DFT results

Compound & Symmetry & System & Method & Remark & Result \\
\hline
WOS & P4/nmm & - & DFT-PBEsol & - & average volume per atom 13.9 Å3/atom \\
Zn2Ge2AsP3 & C2 & - & r²SCAN shifted to the HSE06 gap & - & refractive index at 589 nm nearly normal to the ab plane 3.79; refractive index n_b at 589 nm 3.81; n(589 nm) at 3° from the a axis 3.86 \\
Ta5Ge3 & I4/mcm & - & DFT (r2SCAN) & - & Drude plasma frequency 4.0 eV; root mean square electron velocity on the Fermi surface 0.52 ×10⁶ m/s; Fermi-level density of states g(E_F) summed over spin 0.37 per eV per atom; electron-phonon coupling parameter λ_ep 0.46; electron-phonon coupling parameter for transport 0.45; energy below which phonons contribute 50% of the transport coupling constant λ_tr 14 meV \\
cubic MgRbF3 & - & n-type conduction & HSE06 + SOC & - & largest ratio of power factor to scattering time at 300 K 2.9 ×10¹⁰ W/(m K² s); largest ratio of power factor to scattering time at 600 K 8.0 ×10¹⁰ W/(m K² s); largest ratio of power factor to scattering time at 900 K 15 ×10¹⁰ W/(m K² s) \\
ZnAg6Ni & P4/mmm & - & MACE-MPA-0 (machine-learned potential) & - & average volume per atom 16.7 Å3/atom \\
PdTeS & P3m1 & - & r²SCAN+rVV10 & - & E_exfol 46.9 meV/Å^2; exfoliation energy per unit area without the van der Waals term 24.9 meV/Å^2 \\
substitutional Sb on the As site at the TiN(001)/In0.5Ga0.5As(001) interface & - & 1.44×10¹⁴ per cm² & DFT (r2SCAN) & the Fermi level reaches a band edge; an idealized interface; this method failed its lab check on Si and Ge & ΔSBH for electrons (doped − undoped) 0.05 eV \\
WBa2O3F4 & Cc & H-for-O substitution (HO) (site 2 of 3), 1 in 12 & MS-PBEl & - & net magnetic moment of the simulation cell (spin only) 1 Bohr magnetons; largest local spin magnetic moment μ_spin 0.706 Bohr magnetons \\
GaBa2Se4 & P21/c & - & r²SCAN+rVV10 & - & elastic constant C11 72.3 GPa; elastic constant C12 18.6 GPa; elastic constant C13 24.5 GPa; elastic constant C22 68.7 GPa; elastic constant C23 22.7 GPa; elastic constant C33 50.1 GPa \\
BiSiSe3 & R-3 & - & HSE06+D3 & - & average volume per atom 25.7 Å3/atom \\
Co7W & P-6m2 & - & r²SCAN + SOC & - & spin-only magnetisation 1.15 T \\
Sr2ZnSi2O7 & P-421m & holes & HSE06 + SOC & - & thermoelectric power at 900 K and a carrier density of 1e+18 cm⁻³ 747 μV K⁻¹; thermoelectric power at 900 K and a carrier density of 1e+19 cm⁻³ 549 μV K⁻¹; thermoelectric power at 900 K and a carrier density of 1e+20 cm⁻³ 352 μV K⁻¹; thermoelectric power at 900 K and a carrier density of 1e+21 cm⁻³ 163 μV K⁻¹ \\
C12H12N2O3 & P-1 & - & r²SCAN+rVV10 & - & elastic constant C44 3.6 GPa; elastic constant C55 9.6 GPa; elastic constant C66 4.4 GPa; elastic constant C14 0.4 GPa; elastic constant C15 0.2 GPa; elastic constant C16 0.3 GPa \\
Ti2Cr2La2CaO12 & C2 & - & r²SCAN+U & - & hull distance 97 meV/atom; theoretical density 5.30 g/cm^3 \\
CuIrMg4 & P4/mmm & - & DFT-PBEsol & - & electronic density of states near the Fermi level (within about 0.4 eV) 0.294 states/eV per atom \\
PdS2 monolayer/Zn(0001) & - & - & r²SCAN+rVV10 & - & energy per unit area to separate the interface into unrelaxed slabs 0.479 J/m2; interface distance d 2.82 Å; work function Φ of the contact 4.300 eV; shift of the vacuum level caused by the 2D overlayer 0.186 eV \\
CsVCl3 & P63/mmc & - & GW (G0W0@r²SCAN) & - & computed minimum direct band gap 4.60 eV; computed electronic band gap E_g with SOC included 4.58 eV; QP renormalization factor Z_VBM 0.73; quasi-particle pole strength at the conduction band bottom 0.73 \\
diamond cubic Si & - & Li interstitial defect (Li_i) & hybrid DFT (HSE06) & - & total magnetic moment in charge state +1 0 Bohr magnetons \\
EuCsBr3 & Pnma & - & r²SCAN+rVV10 and HSE06 & - & frequency of the strongest IR mode 149 cm⁻¹; highest infrared intensity among the vibrational modes 78.3 km/mol; total integrated IR intensity 360 km/mol; highest longitudinal-optic (LO) polar mode frequency 176 cm⁻¹ \\
Nb3GaC & Cmcm & - & DFT (r2SCAN) & - & incompressibility 209 GPa \\
tetragonal Ni3P(110)/cubic GaN(110) interface & - & - & r²SCAN+rVV10 & this method failed a lab check: work of separation & work of interfacial separation 1.77 J/m2 \\
Tl2HBr3 & C2/c & - & r²SCAN+rVV10 & - & conduction-band effective mass at 5° from the a axis 0.32 m_0; m_e* (5° from c*) 0.39 m_0; m_e*[010] 1.3 m_0 \\
ordered LaCuSn0.5Si0.5 & P-6m2 & - & DFT (r2SCAN) & - & mean Bader atomic volume of lanthanum 23.1 Å³; mean Bader atomic volume of copper 18.8 Å³; mean Bader atomic volume of tin 30.3 Å³; mean Bader atomic volume of silicon 26.6 Å³ \\
C7H13N3O3 & P21 & - & r²SCAN+rVV10 shifted to the HSE06 gap & - & refractive index n_b at 589 nm 1.50; n(589 nm) at 28° from the a axis 1.73; principal refractive index at 589 nm (axis inclined 20° to c) 1.83 \\
amorphous Zn0.65Sn0.35O1.35 & - & - & r²SCAN+rVV10 & a learned potential made the glass & harmonic vibrational heat capacity per unit mass at 100 K 0.199 J/(g K); harmonic vibrational heat capacity per unit mass at 150 K 0.286 J/(g K); harmonic vibrational heat capacity per unit mass at 200 K 0.353 J/(g K); harmonic vibrational heat capacity per unit mass at 250 K 0.401 J/(g K); harmonic vibrational heat capacity per unit mass at 300 K 0.436 J/(g K); harmonic vibrational heat capacity per unit mass at 400 K 0.479 J/(g K) \\
C3H11AlOSi & C2/c & electrons & r²SCAN + SOC & - & thermoelectric power at 900 K and a carrier density of 1e+18 cm⁻³ -645 μV K⁻¹; thermoelectric power at 900 K and a carrier density of 1e+19 cm⁻³ -446 μV K⁻¹; thermoelectric power at 900 K and a carrier density of 1e+20 cm⁻³ -251 μV K⁻¹; thermoelectric power at 900 K and a carrier density of 1e+21 cm⁻³ -69 μV K⁻¹ \\
In2GaAlS6 & C2/c & - & r²SCAN + SOC & - & energy separation of the spin-split valence bands 0.00 meV; valence-band spin-splitting constant 0.00 eV Å; SOC-induced conduction-band spin splitting 0.00 meV; SOC-induced spin-splitting parameter α (conduction band) 0.00 eV Å \\
Au5Ag6Pd & C2/m & - & DFT (r2SCAN) & - & Pd 4d electron count per atom (filled states) 9.5; Pd 4d-band center vs. E_F (occupied states) -2.25 eV; Ag 4d electron count per atom (filled states) 9.9; Ag 4d-band center vs. E_F (occupied states) -4.69 eV; Au 5d electron count per atom (filled states) 9.8; Au 5d-band center vs. E_F (occupied states) -4.31 eV \\
AsPSe3 & C2/m & - & HSE06+D3 & - & computed E_g 1.27 eV \\
SrCaRh2In4 & Amm2 & - & DFT (r2SCAN) & - & principal EFG component V_zz at the Sr site 5.03 ×10²¹ V/m²; asymmetry parameter of the electric field gradient at Sr 0.83; magnitude of the Sr quadrupole coupling constant 37.1 MHz; highest ν_NQR(Sr) 5.82 MHz; principal EFG component V_zz at the Ca site -2.97 ×10²¹ V/m²; asymmetry parameter of the electric field gradient at Ca 0.85 \\
PuThBr5 & P21/m & - & r²SCAN+rVV10 & - & magnitude of the spin contribution to the thorium magnetic moment in the presence of SOC 0.15 Bohr magnetons; magnitude of the spin contribution to the plutonium magnetic moment in the presence of SOC 5.06 Bohr magnetons \\
amorphous Ta0.57Hf0.29Al0.14O2.21 & - & - & r²SCAN+rVV10 & a learned potential made the glass & mass per unit volume 7.66 g/cm^3 \\